DFT results

With r2SCAN+rVV10, we obtain for amorphous Ge34As15Se51 (remark: a learned potential made the glass) a mass density ρ<sub>m</sub> of 4.54 g/cm^3.

With r²SCAN, we obtain for Al2 Ti3 Zn2 in Immm a crystallographic density D<sub>x</sub> of 4.93 g/cm^3.

With r²SCAN, we obtain for CdHgSe2 in P4/mmm a crystallographic density D<sub>x</sub> of 8.345 g/cm^3, a mean nearest-neighbour (NN) spacing of 2.858 Å, an a-axis lattice constant of 4.049 Å, a length of lattice vector c of 5.715 Å and an average of the 6 shortest interatomic distances from the Se site of 2.861 Å.

Calculations on Zr<sub>79</sub>Si<sub>21</sub> metallic glass with r²SCAN (remark: a learned potential made the glass) yield a mass density ρ<sub>m</sub> of 6.11 g/cm^3.

With r2SCAN+rVV10, we obtain for Bi2 Cd1 In1 Na1 in P2/m a crystallographic density D<sub>x</sub> of 6.88 g/cm^3, a signed distance to the hull of all other phases (positive above) of 46 meV/atom, a cohesive energy of the solid of 2.21 eV per atom and a D(E<sub>F</sub>) of 0.06 per eV per atom.

Calculations on Al2 As5 B4 N1 in Cm with r²SCAN yield a crystallographic density D<sub>x</sub> of 4.452 g/cm^3, a mean nearest-neighbour (NN) spacing of 1.964 Å, an a-axis lattice constant of 13.20 Å, a unit-cell parameter b of 3.442 Å, a length of lattice vector c of 8.308 Å and an angle between the a and c axes of the conventional cell of 106.3 degrees.

With r²SCAN, we obtain for B4 Re1 Ru1 in Pmma a crystallographic density D<sub>x</sub> of 10.22 g/cm^3, a signed distance to the hull of all other phases (positive above) of 8 meV/atom, a cohesive energy of the solid of 6.78 eV per atom and a D(E<sub>F</sub>) of 0.16 per eV per atom.

Calculations on Co<sub>75</sub>Hf<sub>19</sub>Ga<sub>6</sub> metallic glass with r²SCAN (remark: a learned potential made the glass) yield a mass density ρ<sub>m</sub> of 10.6 g/cm^3.

Calculations on a-Ge<sub>8</sub>Sb<sub>19</sub>Te<sub>18</sub>S<sub>55</sub> with r2SCAN+rVV10 (remark: a learned potential made the glass) yield a mass density ρ<sub>m</sub> of 3.97 g/cm^3.

Calculations on orthorhombic CsClO<sub>4</sub> with r²SCAN yield a crystallographic density D<sub>x</sub> of 3.32 g/cm^3, a signed distance to the hull of all other phases (positive above) of 16 meV/atom and a cohesive energy of the solid of 2.98 eV per atom. In the lab, CsClO4 (Pnma) shows a density of 3.327 g/cm³ (orthorhombic, 277 K).

With r²SCAN, we obtain for Ba2PbTiO6 in Pmc21 a crystallographic density D<sub>x</sub> of 7.16 g/cm^3, a signed distance to the hull of all other phases (positive above) of 13 meV/atom and a cohesive energy of the solid of 5.51 eV per atom.

With r2SCAN+rVV10, we obtain for Bi1 S5 Sb2 in P-1 a crystallographic density D<sub>x</sub> of 4.63 g/cm^3, a signed distance to the hull of all other phases (positive above) of 36 meV/atom and a cohesive energy of the solid of 3.25 eV per atom.